SrGaGeH in P3m1, trigonal was studied in LDA, where its calculated direct band gap equals 0.449 eV.
HgSe in P63/mmc was studied in PBE, where its formation energy per atom equals 0.01 eV atom⁻¹. As measured, HgSe (sphalerite, F-43m) has a formation enthalpy of -58.6 kJ/mol.